DFT results

Within MACE-MPA-0 (machine-learned potential), Ba2IrO4 [No. 139] is found to have a volume of the unit cell of 223.6 Å³ and a number of atoms in the cell of 14.
Ti2NbO3 [P-62m] was studied in r²SCAN, where its conventional cell volume (6 atoms) equals 64.32 Å³.
Within MACE-MPA-0 (machine-learned potential), CdZn3S4 [P3m1] is found to have a cell volume V of 173.2 Å³ and a number of formula units Z of 1.
Within GGA-PBEsol, O2PbTeTi [No. 107] is found to have a unit cell volume of 172.6 Å³, a number of atoms in the cell of 10 and a volume per atom of 17.26 Å³.
Within DFT-LDA, AgLiO6Ta2 [No. 146] is found to have a cell volume (hexagonal axes, Z = 3) of 333.1 Å³.
Within r²SCAN, Hf3O8Sn [No. 121] is found to have a unit-cell volume (24 atoms) of 269.2 Å³ and a volume per atom of 11.21 Å³.
Within r²SCAN, AlAuLiY [No. 216] is found to have a conventional cell volume (Z = 4) of 295.8 Å³.
N4TiZr3 [No. 139] was studied in GGA-PBEsol, where its cell volume (32 atoms) equals 360.9 Å³ and its volume per atom equals 11.28 Å³.
Within SevenNet-0 (machine-learned potential), HfO4Zn2 [No. 55] is found to have a volume of the unit cell of 169.3 Å³ and a number of atoms in the cell of 14.
AgCo6Cu4Ni [No. 8] was studied in GGA-PBEsol, where its conventional cell volume (Z = 2) equals 271.4 Å³.
Ag8Zr [No. 139] was studied in DFT-LDA, where its unit-cell volume equals 300.0 Å³, its number of atoms in the cell equals 18 and its volume per atom equals 16.67 Å³.
Within r²SCAN, Pt2TiSn [Cmcm] is found to have a volume of the unit cell (Z = 4) of 280.5 Å³.
Within DFT-LDA, Mg2O5Zn3 [No. 44] is found to have a cell volume V of 232.2 Å³, a number of atoms in the cell of 20 and a volume per atom of 11.61 Å³.
Within r2SCAN+rVV10, baddeleyite-type TiO2 [P21/c] is found to have a volume of the unit cell (Z = 4) of 115.0 Å³.
NaO4V2 [No. 15] was studied in RPBE, where its unit cell volume equals 348.0 Å³, its number of atoms in the cell equals 28 and its volume per atom equals 12.43 Å³.
Ba2BiInS5 [Cmc21] was studied in r²SCAN, where its volume of the conventional unit cell equals 999.4 Å³, its number of formula units Z equals 4 and its volume per atom equals 27.76 Å³.
LaHfNbO6 [Pna21] was studied in HSE, where its volume of the conventional unit cell (Z = 4) equals 479.5 Å³.
Within DFT-LDA, BiBrS [No. 11] is found to have a cell volume V of 175.2 Å³ and a number of atoms in the cell of 6.
Ga2Ti [No. 141] was studied in GGA-PBEsol, where its volume of the conventional unit cell (24 atoms) equals 363.1 Å³.
Within rev-vdW-DF2, Ba2GaPd [No. 160] is found to have a cell volume (hexagonal axes, Z = 3) of 445.4 Å³.
Within r²SCAN, AgRhZn6 [No. 25] is found to have a unit cell volume of 112.7 Å³ and a number of atoms in the cell of 8.
Within r²SCAN, Ba2K3O6Pu [No. 12] is found to have a volume of the conventional unit cell of 459.6 Å³, a number of formula units Z of 2 and a volume per atom of 19.15 Å³.
Within GGA-PBE, α-MoSi2 [I4/mmm] is found to have a unit-cell volume of 81.38 Å³ and a number of formula units Z of 2.
Within DFT-LDA, Ag3Pt2 [No. 71] is found to have a volume of the conventional unit cell (Z = 2) of 154.9 Å³.